Task: estimate the r2SCAN result for Al7NAs6 (R3).
Answer: harmonic mean of the directional hole effective masses 0.593 m₀

Q: What does r²SCAN+rVV10 give for FrNaS (P4/nmm)?
A: The effective hole mass parallel to the ab plane is 1.8 m₀ and the m_h* along c is 4.1 m₀.

Q: What does r2SCAN give for ZnSO4 (I-4)?
A: The EFG V_zz (Zn) is 0.95 ×10²¹ V/m², the Zn-site field-gradient asymmetry parameter is 0.00, the magnitude of the Zn quadrupole coupling constant is 2.79 MHz, the maximum zinc nuclear quadrupole resonance (NQR) frequency is 0.838 MHz, the EFG V_zz (S) is -0.44 ×10²¹ V/m² and the S-site field-gradient asymmetry parameter is 0.00.

Task: estimate the HSE06 result for Sc in place of Ni at the interface of NiSi2(110) on Si(110) (1.59×10¹⁴ per cm²) (remark: another sort of site lies lower; a lone dopant may differ; an idealized interface; the same calculation in r2SCAN failed its lab check).
Answer: n-type Schottky barrier height 0.27 eV and p-type SBH 0.88 eV

Q: What does r2SCAN give for ZrO2 (Pbca)?
A: The ΔE_f is -3.68 eV per atom.
Measurements on ZrO2 (phase not stated) find a formation enthalpy of -1100 kJ/mol (298 K).

Q: What does HSE06 give for Al4N3As (R-3m)?
A: The computed VBM–CBM gap is 0.00 eV.

Q: What does WC give for BeCdSi2As4 (I-4)?
A: The harmonic mean of the directional hole effective masses is 0.190 m₀.

Task: estimate the r²SCAN+SOC result for electrons in DyAsO4 (I41/amd).
Answer: S at carrier concentration 1e+18 cm⁻³ and T = 300 K -393 μV/K, S at carrier concentration 1e+19 cm⁻³ and T = 300 K -204 μV/K and S at carrier concentration 1e+20 cm⁻³ and T = 300 K -64 μV/K

Task: estimate the r²SCAN+rVV10 result for Sr3PdAs4 (Immm) (+2.4% biaxial strain in the (001) plane).
Answer: atomic volume 27.6 Å3/atom

Task: estimate the r2SCAN result for Zn11Ga17Al (Cm).
Answer: atomic volume 16.7 Å3/atom

Task: estimate the r2SCAN result for La4Cu5Sb8 (P4mm).
Answer: DOS at E_F 0.20 per eV per atom

Task: estimate the r²SCAN+rVV10 result for Ba2CdZnO2Te2 (P3m1).
Answer: computed min. direct gap (incl. SOC) 1.96 eV

Task: estimate the r2SCAN result for Sr2Pd2Pt (C2/c).
Answer: DOS at E_F 0.31 per eV per atom

Task: estimate the PBEsol+DMFT result for NiNb2S4Se2 (C2/m).
Answer: maximum PM-phase persistent d-shell moment 0.032 μB, largest instantaneous d-shell magnetic moment 1.655 μB and effective mass enhancement 1.089

Task: estimate the r2SCAN result for a crystalline Pt3Ir/Al2O3 stack, with 7 O/nm² at the interface (remark: a learned potential made the glass; this method failed its lab check).
Answer: effective metal work function 6.887 eV

Q: What does AMSET without the carriers' screening of phonons (r²SCAN's bands fitted to HSE06's, with spin-orbit coupling) give for Cu2CdO4 (I41/a)?
A: The Fröhlich scattering fraction for electrons in the impurity-free crystal at 300 K is 98 %, the AMSET peak σS² along the most favourable axis divided by σS² along the least favourable axis at equal n-type doping and 300 K is 2.1, the AMSET power factor at 300 K and optimal electron doping along the most favourable axis is 10.4 μW/(cm K²), the electrical conductivity σ calculated with AMSET for 10¹⁹ cm⁻³ electron doping at 300 K is 26 S/cm and the electron mobility at n = 10¹⁹ cm⁻³ and 300 K (AMSET) is 17 cm2/V·s.

Q: What does r2SCAN give for Ba4BiSbO8 (Cmmm)?
A: The minimum optical phonon frequency ω_min at the Γ point (imaginary modes negative) is -84.58 cm^-1, the orientationally averaged electronic relative permittivity ε_r,∞ is 4.448 and the directionally averaged long-wavelength refractive index is 2.109.

Task: estimate the MACE-MPA-0 (machine-learned potential) result for Mg2BeHgTe4 (P-42m).
Answer: ΔE_f -0.54 eV per atom

Task: estimate the r2SCAN result for VNiSi (P63/mmc).
Answer: DOS near E_F (about ±0.2 eV) 0.852 states/eV per atom, polarization-averaged intraband plasma energy 3.032 eV, Drude plasma frequency for light polarized in the basal plane 3.009 eV, Drude plasma frequency for light polarized along c 3.079 eV, direction-averaged ρλ 12.55 10⁻¹⁶ Ω m² and product of resistivity and electron mean free path in the ab plane 13.14 10⁻¹⁶ Ω m²

Task: estimate the r2SCAN result for Ba2NiAuN (P4/mmm).
Answer: avg. Bader charge (Ba) 1.24 e, avg. Bader charge (Ni) 0.04 e, avg. Bader charge (Au) -1.10 e and avg. Bader charge (N) -1.42 e

Task: estimate the r2SCAN result for W2CoPt8 (C2/m).
Answer: computed VBM–CBM gap 0.00 eV

Task: estimate the r²SCAN+D3(BJ) result for Al5N3As2 (Cm).
Answer: computed VBM–CBM gap 0.00 eV

Q: What does r2SCAN give for In3Al5O12 (Ia-3d) (at 600 K)?
A: The frequency at which the normalised accumulated lattice thermal conductivity for 100 nm crystallites reaches 50% is 62 cm^-1 and the frequency at which the normalised accumulated lattice thermal conductivity for 100 nm crystallites reaches 90% is 428 cm^-1.

Q: What does r2SCAN give for LaFeSi2 (C2/m)?
A: The a is 6.798 angstrom, the cell parameter along the b axis is 3.926 angstrom, the unit-cell edge length c is 5.871 angstrom, the ρ is 5.765 g/cm^3, the mean nearest-neighbour distance is 2.532 angstrom and the mean bond length at the La site for 20-fold coordination is 3.500 angstrom.